When tetragonal Sn₂Pd₄Ba (space group I4/mcm, tetragonal) is calculated with r²SCAN, the cell volume is 588.0 Å³ and the number of formula units Z is 4.